{"compound": "LaNiPt₃Ga₆", "space_group": "No. 187", "method": "PBEsol", "formation energy per atom [eV/atom]": -0.73}
{"compound": "Ag₂ZnIn₂", "space_group": "No. 15", "method": "r²SCAN", "formation energy per atom [eV/atom]": 0.01}
{"compound": "BiMgNi2O6", "space_group": "R3", "method": "r2SCAN+U", "formation energy per atom [eV/atom]": -1.45}
{"compound": "ZnNi₂Ga", "space_group": "No. 123", "method": "LDA", "remark": "doubtful: it includes the strain energy of another functional's geometry", "formation energy per atom [eV/atom]": -0.38}
{"compound": "YMnW₂O₈", "space_group": "No. 1", "method": "r2SCAN+U", "formation energy per atom [eV/atom]": -2.55}
{"compound": "Hg₄At₃Br₅", "space_group": "No. 8", "method": "rVV10", "formation energy per atom [eV/atom]": -0.54}
{"compound": "Sc₂SbSe", "space_group": "No. 123", "method": "TM", "formation energy per atom [eV/atom]": -1.31}
{"compound": "La4CuSe3", "space_group": "P2/c", "method": "r2SCAN+rVV10", "formation energy per atom [eV/atom]": -1.69}